Calculated properties

Cs3ZnH5 in I4/mcm, holes
functional: r2SCAN+SOC
peak thermoelectric power factor per relaxation time at 300 K: 3.6 ×10¹⁰ W/(m K² s)
peak thermoelectric power factor per relaxation time at 600 K: 9.7 ×10¹⁰ W/(m K² s)
peak thermoelectric power factor per relaxation time at 900 K: 16 ×10¹⁰ W/(m K² s)

hexagonal delafossite YCuO₂, n-type conduction
functional: r2SCAN+SOC
peak thermoelectric power factor per relaxation time at 600 K: 40 ×10¹⁰ W/(m K² s)
peak thermoelectric power factor per relaxation time at 900 K: 65 ×10¹⁰ W/(m K² s)

BaBeF4 in Pnma, holes
functional: HSE06+SOC
remark: The holes are so heavy that they may hop rather than move in bands, which the calculation assumes
peak thermoelectric power factor per relaxation time at 300 K: 9.3 ×10¹⁰ W/(m K² s)
peak thermoelectric power factor per relaxation time at 600 K: 11 ×10¹⁰ W/(m K² s)
peak thermoelectric power factor per relaxation time at 900 K: 11 ×10¹⁰ W/(m K² s)

rhombohedral caesium lead fluoride, holes in the valence band
functional: r2SCAN+SOC
peak thermoelectric power factor per relaxation time at 300 K: 3.4 ×10¹⁰ W/(m K² s)
peak thermoelectric power factor per relaxation time at 600 K: 9.6 ×10¹⁰ W/(m K² s)
peak thermoelectric power factor per relaxation time at 900 K: 22 ×10¹⁰ W/(m K² s)